DFT results

formula  symmetry  case  method  theoretical band-gap energy [eV]  observed
VBaO3  No. 20  -  HSE06 hybrid DFT  2.12  -
NbKCs2Te4  No. 121  -  HSE06 hybrid DFT  1.81  -
Mo2W  No. 2  -  HSE06 hybrid DFT  0.00  -
Ti2CrTe4  No. 12  -  HSE06 hybrid DFT  0.00  -
SrLi2K2F7  No. 12  -  HSE06 hybrid DFT  0.60  -
Sn3IrLa  -  thin film exposing the (100) face, about 10 Å thick, orientation given in the ordered crystal's axes, with aluminum in place of the outermost tin  HSE06 hybrid DFT  0.00  -
Zn2BaSi  No. 194  -  HSEsol  0.00  -
Mn2Se3S  No. 164  -  HSE06 hybrid DFT  0.00  -
TiTaC  No. 8  lattice fixed to that of TaVC  HISS  0.00  -
BaCHF2  No. 147  -  r²SCAN+rVV10  3.95  -
C38H30CuN4O4  P-1  -  HSE06 hybrid DFT  2.79  -
ZrSnO4  P2/c  -  HSE06 hybrid DFT  5.24  -
InGaSe2  C2/m  -  HSE12  1.80  -
HgAs2O6  No. 162  -  HSE06 hybrid DFT  2.60  -
Ba3Ag2O5  Pbca  -  HSE06 hybrid DFT  1.60  -
LaRhP  I41md  (110) surface, 7.2 Å film  HSEsol+SOC  0.00  bulk LaRhP (I41md): band gap 0 eV (a metal, no gap)